| compound | symmetry | system | theory | remark | work function [eV] |
|---|---|---|---|---|---|
| In$_{8}$Sr(100) surface | I4/mmm, #139 | 14.7-Å-thick slab | r2SCAN | - | 3.89 |
| PtCuIn4 | P4/mmm | (101) surface, ending in 2 In over PtCu | r2SCAN | - | 4.13 |
| B$_{4}$Ir$_{4}$Sr(100) surface | P4$_{2}$/n, #86 | - | r2SCAN | - | 3.10 |
| GaSn$_{3}$Zr$_{5}$(0001) surface | P6$_{3}$/mcm, #193 | - | r2SCAN | - | 3.49 |
| InTi$_{4}$(010) surface | Immm, #71 | 7.8-Å-thick slab | PBEsol | - | 3.85 |
| MoNbW$_{4}$(010) surface | Cmm2, #35 | 13.4-Å-thick slab | HISS | - | 4.89 |
| MgNiSi(010) surface | Pnma, #62 | 11.9-Å-thick slab | MS-B86bl | - | 4.34 |
| As$_{2}$Rh$_{5}$Sr(103) surface | Immm, #71 | terminated by As over 2 Rh | r2SCAN | - | 4.13 |
| Au$_{2}$Ca$_{5}$(100) surface | C2/c, #15 | - | r2SCAN | - | 2.68 |
| AlFeGa(011) surface | Pmmm, #47 | terminated by half a layer of Fe over GaAl | r2SCAN | - | 3.92 |
| Al$_{5}$CoCu$_{4}$(100) surface | C2/m, #12 | 10.0-Å-thick slab | HSE06 | - | 4.05 |
| Al$_{4}$PdSi(10$\bar{1}$1) surface | R$\bar{3}$m, #166 | - | r2SCAN | - | 4.49 |
| As$_{2}$BaIrMn(100) surface | I$\bar{4}$m2, #119 | 7.9-Å-thick slab | r2SCAN | not the ground state | 3.22 |
| LaScTe$_{2}$(10$\bar{1}$4) surface | R$\bar{3}$m, #166 | - | r2SCAN | - | 3.05 |
| MgSi$_{2}$Sr(100) surface | Pnma, #62 | terminated by Mg (out of SrMg) over Si | r2SCAN | - | 3.79 |
| CoNbRu(001) surface | Imma, #74 | - | r2SCAN | - | 4.02 |
| AlAu$_{2}$Hf(111) surface | Fm$\bar{3}$m, #225 | terminated by Al over Au | r2SCAN | - | 4.68 |
| B$_{2}$CTi$_{2}$(10$\bar{1}$4) surface | P6$_{3}$/mmc, #194 | - | PBEsol | - | 4.20 |
| Ni2Pd5Sb | I4/mmm | (112) surface | r2SCAN | - | 4.53 |
| S$_{8}$SnTaW$_{2}$ | - | $\mathrm{Cl_{S}}$ (next to 3 W) in a sheet, 1 out of 32 | WC | doubtful | 5.79 |
| Cu$_{2}$Si$_{2}$Sr(102) surface | I4/mmm, #139 | - | r2SCAN | - | 3.16 |
| dibarium nitride (Ba$_{2}$N) | R$\bar{3}$m, #166 | (10$\bar{1}$1) surface plane, terminated by Ba over N | r²SCAN+rVV10 | - | 2.21 |
| CHfNbSn | - | film, in (10$\bar{1}$0) orientation,, approximately 8 Å thick, with Pb on the outermost Sn sites | HISS | - | 3.76 |
| Rh4Zn2AlSn | P4/mmm | (101) surface, ending in half a plane of Rh over 2 Zn, 2 Rh and AlSn | r2SCAN | - | 4.72 |